First-principles data

[DFT (r2SCAN)] Cu3PSe4 [P-43m, #215]: EFG asymmetry (Se) = 0.00